{"formula": "Mo3Te2S4", "sg": "P3m1", "xc": "r²SCAN + spin-orbit coupling", "remark": "The undoped crystal's own electrons and holes change the coefficient by 10 μV/K or more up to 10²⁰ per cm³ at 300 K, up to 10²¹ at 600 K and up to 10²¹ at 900 K, and the second set's often at heavier doping and lower temperature too. Those values, of which some even have their sign reversed, hang on the overlap, and on giving electrons and holes the same relaxation time. r2SCAN can close a real gap. HSE06 gives these bands no gap", "ni(300 K) [cm^-3]": 1.6e+20, "ni(600 K) [cm^-3]": 2.3e+20, "ni(900 K) [cm^-3]": 3.2e+20}
{"formula": "SrCu₂GeSe₄", "sg": "Ama2", "xc": "HSE06 + spin-orbit coupling", "ni(900 K) [cm^-3]": 4e+15}
{"formula": "alpha-SnO", "sg": "P4/nmm", "xc": "HSE06 + spin-orbit coupling", "ni(300 K) [cm^-3]": 1.4e+17, "ni(600 K) [cm^-3]": 4.3e+18, "ni(900 K) [cm^-3]": 1.7e+19}
{"formula": "HgCdOSe", "sg": "Pca2₁", "xc": "HSE06 + spin-orbit coupling", "ni(300 K) [cm^-3]": 2.2e+17, "ni(600 K) [cm^-3]": 2.7e+18, "ni(900 K) [cm^-3]": 8.7e+18}
{"formula": "CaMgTe₂", "sg": "R-3m", "xc": "r²SCAN + spin-orbit coupling", "ni(900 K) [cm^-3]": 5.1e+14}